formula  space group  theory  result
Tm2C2Te  No. 15  r2SCAN+rVV10  volume of the unit cell (20 atoms) 376.8 Å³; volume per atom 18.84 Å³
GaAl2P3  I-4m2  GFN1-xTB (tight binding)  volume of the unit cell 261.0 Å³; number of atoms in the cell 12; volume per atom 21.75 Å³
CsRbMg2Sb2  No. 99  r2SCAN  volume of the unit cell (6 atoms) 214.1 Å³
ordered GaAs0.625Sb0.375  No. 8  PET-OMat-S (machine-learned potential)  volume of the unit cell (32 atoms) 835.6 Å³